First-principles data

[r2SCAN meta-GGA] Sc2Co12P7 in P-6: unit cell volume = 237.3 Å³, number of formula units Z = 1
[r2SCAN meta-GGA] Ge2La in I4/mmm: unit cell volume (6 atoms) = 163.2 Å³
[r2SCAN meta-GGA] ordered InP0.25As0.75 in Amm2: unit cell volume (16 atoms) = 444.5 Å³
[SevenNet-l3i5 (machine-learned potential)] Au3P in P-3m1: unit cell volume (8 atoms) = 154.7 Å³, volume per atom = 19.34 Å³
[DFT-LDA] Hf3S4Se2 in P31m: unit cell volume = 194.7 Å³, number of formula units Z = 1
[r2SCAN meta-GGA] Ac3Au3InMg2 in Amm2: unit cell volume (18 atoms) = 493.2 Å³, volume per atom = 27.40 Å³
[r2SCAN meta-GGA] LiN3Ti2 in P-3m1: unit cell volume (Z = 1) = 57.66 Å³, volume per atom = 9.610 Å³
[DFT (PBEsol)] BiCaFSe2 in P4/nmm: unit cell volume (Z = 2) = 232.5 Å³
[HSE06 hybrid DFT] Bi2LiO6Sb in P2_1/c: unit cell volume = 256.4 Å³, number of formula units Z = 2
[r²SCAN+rVV10] half-Heusler AsHfRh: unit cell volume = 218.9 Å³, number of atoms in the cell = 12
[rVV10] V2HfWS8 in Pmm2: unit cell volume = 230.1 Å³, number of formula units Z = 1
[DFT (PBEsol)] Al4Co3Os in Im-3m: unit cell volume (Z = 2) = 191.1 Å³
[revTPSS] Al2LaO6Y in Imm2: unit cell volume = 211.9 Å³, number of formula units Z = 2
[rev-vdW-DF2] ZrPtP2F2 in Pm: unit cell volume = 111.4 Å³, number of formula units Z = 1
[r²SCAN+rVV10] BaMg4SiAs2 in P63/mmc: unit cell volume = 393.1 Å³, number of atoms in the cell = 16
[r²SCAN+U] Ag3Cl2CoF6 in P-1: unit cell volume (12 atoms) = 189.6 Å³